intermetallic Ni<sub>3</sub>HgAlGa (Pmmm) | MACE-MPA-0 (machine-learned potential) | unit-cell volume (Z = 2) 160.9 Å³ | volume per atom 13.40 Å³
rocksalt germanium monoselenide | r2SCAN | cell volume 177.4 Å³ | number of formula units Z 4
aluminum molybdenum oxide Al<sub>2</sub>MoO<sub>6</sub> (P4<sub>2</sub>/mnm) | r²SCAN+U | volume of the unit cell 172.6 Å³ | number of atoms in the cell 18
NiAs-type PtSb (P6<sub>3</sub>/mmc) | MACE-MPA-0 (machine-learned potential) | cell volume 85.87 Å³ | number of atoms in the cell 4
ordered Mg<sub>0.2</sub>Hg<sub>0.8</sub>Se (R3m) | B3LYP+SOC | unit-cell volume (hexagonal axes, 30 atoms) 905.1 Å³ | volume per atom 30.17 Å³
TiMoSeS (P3m1) | PET-OMAD-S (machine-learned potential) | cell volume V 60.00 Å³ | number of formula units Z 1
SiGe (Fmmm) | r²SCAN+SOC | cell volume 361.4 Å³ | number of formula units Z 8
YAl3B2N6 (P3m1) | PBE | unit cell volume 122.3 Å³ | number of formula units Z 1
IrOsSbTe3 (P21) | r2SCAN | unit cell volume (Z = 2) 267.7 Å³ | volume per atom 22.31 Å³
InAl<sub>2</sub>PAs<sub>2</sub> (P3m1) | PET-MAD-S 1.6 (machine-learned potential) | volume of the conventional unit cell 143.0 Å³ | number of atoms in the cell 6
K4ICl3 (Pm-3m) | r2SCAN | volume of the conventional unit cell 281.6 Å³ | number of formula units Z 1
CaV2O4 (Fd-3m) | MS1 | unit cell volume (Z = 8) 683.6 Å³ | volume per atom 12.21 Å³